Calculated properties

With r2SCAN+rVV10 with HSE06 band edges, we obtain for In2Se3-tet on SnSb2Te4 (remark: this method failed a lab check: barrier for holes) a hole barrier from the bottom layer into the top layer of 0.490 eV.